DFT results

At the PET-MAD-S 1.6 (machine-learned potential) level, Na2SrSnSe4 in I-42m shows a unit cell volume of 462.5 Å³ and a number of formula units Z of 2.